ZrRuPtZn (No. 47) / r2SCAN+rVV10 / cell volume V 61.78 Å³ / number of atoms in the cell 4 / volume per atom 15.44 Å³
HfMn (Pm-3m) / DFT-PBEsol / cell volume V (Z = 1) 30.79 Å³
CuZn3O4 (No. 44) / SevenNet-0 (machine-learned potential) (remark: doubtful: it relaxed to a cell whose proportions differ from the given one's by over 8%) / cell volume V 187.4 Å³ / number of atoms in the cell 16 / volume per atom 11.71 Å³
Cs2Ba3Mo3Re2O20 (I-4) / DFT-r2SCAN / cell volume V (60 atoms) 1117 Å³
Cs3RbIr2Cl2Br10 (No. 25) / DFT-PBEsol / cell volume V 566.0 Å³ / number of atoms in the cell 18
LaSc4 (I4/mmm) / DFT-PBEsol / cell volume V (10 atoms) 256.8 Å³
Ag5BiS4Cl2 (No. 38) / MACE-MPA-0 (machine-learned potential) / cell volume V 598.5 Å³ / number of atoms in the cell 24 / volume per atom 24.94 Å³
PbSnGe2Te4 (No. 160) / r2SCAN+rVV10 / cell volume V (hexagonal axes, 24 atoms) 720.0 Å³
Gd2NbO5 (P21/c) / DFT-r2SCAN / cell volume V 443.2 Å³ / number of atoms in the cell 32 / volume per atom 13.85 Å³
In5GaN6 (No. 156) / DFT-r2SCAN / cell volume V 179.3 Å³ / number of atoms in the cell 12
Pt5Ga (No. 65) / GAM / cell volume V (12 atoms) 186.6 Å³
InGaAl2P4 (No. 8) / DFT-PBEsol / cell volume V 343.8 Å³ / number of atoms in the cell 16
tellurium(IV) oxide (No. 147) / r2SCAN+rVV10 / cell volume V 126.3 Å³ / number of formula units Z 3 / volume per atom 14.03 Å³
Os2Al2Si (I4/mmm) / DFT-r2SCAN / cell volume V (10 atoms) 132.6 Å³
Mg6Ge2Si (No. 189) / DFT-r2SCAN / cell volume V (9 atoms) 177.6 Å³ / volume per atom 19.73 Å³
niobium oxydiiodide (No. 12) / MACE-MPA-0+D3(BJ) (machine-learned potential) / cell volume V (16 atoms) 441.3 Å³ / volume per atom 27.58 Å³